Simulation summary

Q: What does r2SCAN+rVV10 give for P31c Si3N4(10-10) on P4mm BaTiO3(110)?
A: The work of separation is 2.90 J/m², the shortest distance across is 1.66 Å and the interface dipole is 4.70 eV.

Q: What does r²SCAN give for CaCu2AgAl2 (Cmmm)?
A: The quadrupole coupling size (Al) is 7.60 MHz and the highest NQR line (Al) is 2.11 MHz.

Task: estimate the HSE result for Li3Tm3ZrSe8 (R-3m, no. 166) (remark: 4f levels left out).
Answer: calculated band gap 2.00 eV

Task: estimate the r²SCAN result for Co7Ge (Pmm2, no. 25) (remark: metallic, and in good metals electrons carry most of the heat).
Answer: bulk over shear modulus 2.46, longitudinal sound speed 5.89 km/s, transverse sound speed 3.02 km/s, mean sound speed 3.39 km/s, Debye temperature 453 K and minimum lattice thermal conductivity 1.3 W/(m K)